First-principles data

| formula | symmetry | system | functional | remark | result |
|---|---|---|---|---|---|
| Ta6CN | P-31c | - | r²SCAN | - | ε_2 at 3 eV excluding the intraband (Drude) term 18; ε_2 at 5 eV excluding the intraband (Drude) term 9.8 |
| SrPdZn | Pnma | - | GGA-PBEsol | - | E_f -0.53 eV per atom |
| BaNbF6 | R-3m | - | r²SCAN | - | n(Ba 5p) per atom summed over filled states 5.9; VBM-referenced center of mass of the occupied Ba 5p partial DOS -13.58 eV; n(Nb 4d) per atom summed over filled states 2.5; VBM-referenced center of mass of the occupied Nb 4d partial DOS -5.74 eV; n(F 2p) per atom summed over filled states 5.6; VBM-referenced center of mass of the occupied F 2p partial DOS -6.53 eV |
| Fm-3m K2O(110) on Pnma YF3(010) | - | - | r2SCAN+rVV10 | - | work of separation 1.14 J/m^2; shortest nearest-neighbour distance across the interface 2.10 Å; interfacial dipole -3.91 eV |
| monolayer HfSSe stacked on monolayer PtTe2 | - | - | HSE06 with r2SCAN's spin-orbit shift | unreliable, as it has next to no gap | calculated band gap of PtTe2 0.646 eV; calculated band gap of HfSSe 1.41 eV |
| h-BN | P63/mmc | B on N's site next to a vacancy of N | HSE06 | - | binding energy E_b (E_F = E_v + E_g/2, positive means attraction) 1.44 eV; binding energy E_b (neutral pair from neutral constituents, positive means attraction) 2.02 eV |
| Sr4InGa2 | R-3m | - | r²SCAN | - | mean imaginary dielectric constant ε₂ due to interband transitions at wavelengths of 800 to 2500 nm 33 |
| ordered Cs1.5K0.5TlH3 | P-3m1 | - | r2SCAN+rVV10 | - | shear modulus 11.5 GPa; Young's modulus of elasticity 27.7 GPa; transverse contraction ratio 0.20; D_calc 4.80 g/cm³; modulus of hydrostatic compression 15.4 GPa; universal anisotropic index 0.02 |
| La5BiS4 | I4/mmm | - | r2SCAN+rVV10 | - | Drude plasma energy ħΩ_p 4.22 eV; root-mean-square Fermi velocity 6.32 ×10⁵ m/s; electrical resistivity times electron MFP 18.3 ×10⁻¹⁶ Ω m²; ħω_p,min 3.94 eV; plasma frequency along the direction where it is highest 4.36 eV; resistivity × MFP along the best axis 16.4 ×10⁻¹⁶ Ω m² |
| ordered Ba0.5Sr0.5NiSi | P4mm | - | MACE-MPA-0 (machine-learned potential) | - | lowest zone-centre optic mode frequency (negative when imaginary) 47.71 1/cm |
| Ti2MnNiSi2 | Pmn21 | (111) facet | r2SCAN+rVV10 | - | surface energy γ 2.63 J/m^2 |
| NbPt6Ag | P4/mmm | - | r²SCAN | - | calculated SOC-corrected band gap 0.00 eV |
| Yb2GeSe4 | P21/m | - | r2SCAN+rVV10 | - | N(E_F) 0.76 per eV per atom |
| Mg3Zn2 | P-3m1 | - | GGA-PBEsol | - | C33 117.1 GPa; C44 37.13 GPa; intraband plasma frequency ω_p (isotropic average) 5.354 eV; ω_p (basal plane) 5.662 eV; intraband plasma frequency ω_p (E ∥ c) 4.677 eV; (ρλ)_avg over directions 16.93 10⁻¹⁶ Ω m² |
| C12H8AgN3O3S | P-1 | - | HSE06 | - | calculated E_g^dir 3.30 eV; calculated SOC-corrected band gap 3.15 eV |
| Au7Ga | Fm-3m | - | r²SCAN | - | shear modulus 13.3 GPa; Young's modulus of elasticity 38.8 GPa; transverse contraction ratio 0.46; D_calc 17.3 g/cm³; modulus of hydrostatic compression 146 GPa; universal anisotropic index 0.63 |
| HfSnSe2Te2 | C2/m | - | optB88-vdW | - | density of electronic states g(E) within roughly 0.2 eV on either side of the Fermi level 0.505 states/eV per atom |
| Ba2CuGa | R3m | (0001) facet | r²SCAN | on (0001), N next to Ba, H to Ba and Ga | r2SCAN dissociative adsorption energy of NH3 (adjacent fragments) -0.83 eV |
| CoGa2Se4 | P-3m1 | - | r2SCAN+rVV10 | - | first-neighbor distance r(Ga–Se) 2.36 Å; first-neighbor distance r(Co–Se) 2.47 Å |
| HoIrIn | P-62m | - | r²SCAN | - | mean atomic volume 20.9 Å³ per atom |
| TiPdZn6 | C2/m | at the lattice parameters of TiPdAu6 | LDA | - | calculated energy band gap 0.00 eV |
| film of orthorhombic La4O4Se3(110) on cubic CdTe(110) | - | - | r2SCAN+rVV10 | - | work of separation 0.707 J/m^2; shortest nearest-neighbour distance across the interface 2.17 Å; interfacial dipole -0.985 eV |
| EuRh2Si2 | I4/mmm | - | r²SCAN | - | average Eu Bader charge 1.40 e; average Rh Bader charge -0.98 e; average Si Bader charge 0.28 e |
| Y3AgZn2 | P-3m1 | - | r²SCAN | - | electron-phonon resistivity at 300 K 44.8 μΩ·cm |